Computed values

## MnWCl₇ [C2/m]
r2SCAN+rVV10 results
volume of the conventional unit cell: 883.1 Å³
number of formula units Z: 4

## ordered AlSb₀.₅P₀.₅ [Cm]
GGA-PBE results
volume of the conventional unit cell: 601.8 Å³
number of atoms in the cell: 24
volume per atom: 25.08 Å³

## antifluorite Li2S [Fm-3m]
RPBE results
volume of the conventional unit cell (12 atoms): 193.6 Å³
volume per atom: 16.13 Å³

## Ga₂GeTe [R3m]
MACE-MPA-0 (machine-learned potential) results
volume of the conventional unit cell (hexagonal axes, 12 atoms): 323.7 Å³

## Cs2ZnS2 [Ibam]
r2SCAN+rVV10 results
volume of the conventional unit cell: 627.8 Å³
number of atoms in the cell: 20

## Fe₃NiSbAs₇ [Pm]
PET-OMat-S (machine-learned potential) results
volume of the conventional unit cell (Z = 1): 194.1 Å³

## Zn₂AlCr₃S₈ [R3̄m]
GGA-PBE results
volume of the conventional unit cell (hexagonal axes): 760.0 Å³
number of atoms in the cell: 42

## Ni2AlGe [Fm-3m]
PET-OMat-S (machine-learned potential) results
volume of the conventional unit cell (16 atoms): 195.9 Å³

## PbTl₂MoWO₈ [R3m]
HSE results
volume of the conventional unit cell (hexagonal axes): 715.0 Å³
number of formula units Z: 3

## Mn2Fe4Al3In3 [I4/mmm]
GGA-PBEsol results
volume of the conventional unit cell: 336.4 Å³
number of formula units Z: 2

## ScGaAl₂N₄ [P4̄2m]
GGA-PBEsol results
volume of the conventional unit cell: 92.87 Å³
number of formula units Z: 1

## YCo₃B₂ [P6/mmm]
r2SCAN+D3 results
volume of the conventional unit cell (6 atoms): 63.66 Å³
volume per atom: 10.61 Å³

## α-zinc pyrovanadate
GGA-PBEsol results
volume of the conventional unit cell: 582.9 Å³
number of formula units Z: 4

## scandium monotelluride (ScTe) [P4/nmm]
r2SCAN+SOC results
volume of the conventional unit cell (Z = 2): 102.5 Å³

## SrCuZn₁₁ [C2/m]
r²SCAN results
volume of the conventional unit cell: 405.3 Å³
number of atoms in the cell: 26
volume per atom: 15.59 Å³

## MgZn₂Se₃ [Cmc2₁]
r²SCAN results
volume of the conventional unit cell (24 atoms): 574.1 Å³

## YScSi [I4/mmm]
DFT-LDA results
volume of the conventional unit cell: 255.9 Å³
number of formula units Z: 4

## NaHCl₂ [Pnnm]
r²SCAN results
volume of the conventional unit cell (8 atoms): 163.8 Å³

## La₂Zn₂Al₄SiGe [Amm2]
r²SCAN results
volume of the conventional unit cell: 393.0 Å³
number of formula units Z: 2

## Hf₅MnSb₂ [I4/mcm]
GGA-PBE results
volume of the conventional unit cell (Z = 4): 666.6 Å³

## Mg5PdSn [P4/mmm]
r²SCAN results
volume of the conventional unit cell: 147.2 Å³
number of atoms in the cell: 7

## PH₃S [P2₁/c]
r2SCAN+D4 results
volume of the conventional unit cell: 292.6 Å³
number of formula units Z: 4

## CuInI2 [I4/mcm]
r2SCAN+rVV10 results
volume of the conventional unit cell: 481.8 Å³
number of formula units Z: 4
volume per atom: 30.11 Å³

## Ti5W [Cmmm]
HSE results
volume of the conventional unit cell: 203.8 Å³
number of formula units Z: 2

## cubic SrF2 [Fm-3m]
PET-MAD-S 1.6+D3(BJ) (machine-learned potential) results
volume of the conventional unit cell (Z = 4): 192.7 Å³

## elemental gallium (Ga) [R3̄m]
PET-OMAD-S (machine-learned potential) results
volume of the conventional unit cell (hexagonal axes): 770.4 Å³
number of atoms in the cell: 36

## CsRbTl₂Fe₂Cr₂V₂O₁₀(PO₄)₂ [P2₁/m]
r2SCAN+U results
volume of the conventional unit cell: 900.6 Å³
number of formula units Z: 2

## NaInSe₂ [R3̄m]
AM05 results
volume of the conventional unit cell (hexagonal axes, 12 atoms): 289.4 Å³

## NaGa₂I₈ [C2/m]
r2SCAN+rVV10 results
volume of the conventional unit cell (22 atoms): 877.8 Å³

## NaRh2GaAs [I4mm]
r2SCAN+rVV10 results
volume of the conventional unit cell (Z = 2): 174.0 Å³

## MoSnS₄ [C2/m]
rev-vdW-DF2 results
volume of the conventional unit cell (Z = 2): 248.3 Å³
volume per atom: 20.69 Å³

## TlInF₄ [Cmcm]
HSE results
volume of the conventional unit cell: 455.0 Å³
number of formula units Z: 4